Calculated properties

We ran AM05 on Li2HfMoO6 (R3) and found that its cell volume (hexagonal axes, 30 atoms) is 338.9 Å³. We ran PBEsol on Fe2CoPt (Pmmm) and found that its unit cell volume (Z = 1) is 48.68 Å³. When CCl3F3Pb (C2/m) is calculated with rVV10, the unit cell volume is 748.9 Å³ and the number of formula units Z is 4. We ran HSE06 on Mo3Ag (Immm) and found that its unit-cell volume (Z = 2) is 126.6 Å³. We ran r2SCAN on Rb2SeCl4Br2 (I4/mmm) and found that its unit-cell volume is 540.4 Å³ and its number of atoms in the cell is 18. When Rh2Ge3Se3 (R-3) is calculated with r2SCAN+rVV10, the unit cell volume (hexagonal axes, Z = 6) is 945.6 Å³. When LaTlInYSe4 (P2/m) is calculated with r2SCAN, the conventional cell volume (Z = 1) is 243.5 Å³. We ran r2SCAN on La2InSn8 (P4/mmm) and found that its volume of the conventional unit cell (Z = 1) is 318.1 Å³. When AuCl (Fm-3m) is calculated with PBEsol, the unit cell volume (Z = 4) is 160.7 Å³ and the volume per atom is 20.09 Å³. When BC8 Ge is calculated with PET-OMAD-S (machine-learned potential), the cell volume V (16 atoms) is 333.7 Å³. When SrMgO2 (P4/mmm) is calculated with PBEsol+D3(BJ), the cell volume is 54.44 Å³ and the number of atoms in the cell is 4. We ran MS-PBEl on rocksalt TiC and found that its cell volume is 81.89 Å³ and its number of formula units Z is 4. When Ti3IrAl2C (Fd-3m) is calculated with r2SCAN, the unit cell volume (112 atoms) is 1547 Å³. When Zr3Ga (Pm-3n) is calculated with SCAN, the cell volume V is 165.7 Å³ and the number of formula units Z is 2. We ran PBEsol on Sr3Pt4Ge2 (C2/m) and found that its volume of the conventional unit cell (18 atoms) is 409.7 Å³ and its volume per atom is 22.76 Å³. When Ag2HgSI2 (Cmc21) is calculated with r2SCAN+rVV10, the unit cell volume is 735.6 Å³, the number of atoms in the cell is 24 and the volume per atom is 30.65 Å³.